First-principles data

crystal & symmetry & theory & result \\
\hline
tetragonal Rb$_3$TaO$_8$ & #121 & DFT-r2SCAN & unit cell volume 401.8 Å³; number of formula units Z 2; volume per atom 16.74 Å³ \\
Ruddlesden–Popper Ru$_2$Sr$_3$O$_7$ & #68 & DFT-r2SCAN & cell volume V 629.8 Å³; number of formula units Z 4 \\